[PBEsol] delafossite CuLaO₂ (remark: doubtful): mean linear thermal expansion coefficient at 300 K = 2.575 10⁻⁶/K
[r2SCAN] Ca₂Mg₁₇ (#166): density = 1.73 g/cm³, energy above competing phases = 14 meV/atom, cohesive energy = 1.78 eV/atom, states at Fermi level = 0.44 per eV per atom
[PET-OMAD-S (machine-learned potential)] ScCu2Al (Fm-3m), on the lattice of ScCu2Ga: bulk modulus = 113 GPa
[PBE0] marcasite FeS2 (Pnnm), at 10 GPa: computed smallest direct gap = 3.478 eV
[PBEsol] InN₄Sc₂Y (#65): shear modulus (Hill average) = 119.0 GPa, Young's modulus (Hill average) = 295.7 GPa, Poisson's ratio (Hill average) = 0.242, longitudinal speed of sound in a polycrystal = 7.718 km/s, transverse speed of sound in a polycrystal = 4.503 km/s
[r2SCAN] NpO₁₂Sc₆ (#148) (remark: the magnetic order is undecided): largest atomic moment = 1.01 μB, magnetisation = 0.05 T, lead of parallel spins over the best other order = 0.0 meV per magnetic atom
[r2SCAN] Ga₂Se₄Zn (#25): density = 5.05 g/cm³, energy above competing phases = 50 meV/atom, cohesive energy = 3.19 eV/atom; vs expt.: Ga2Se4Zn (defect chalcopyrite, I-4): density 5.21 g/cm³ (structure uncertain)
[WC] ZrTi3C4 (Pm-3m): density of states within about 0.4 eV of the Fermi level = 0.166 states/eV per atom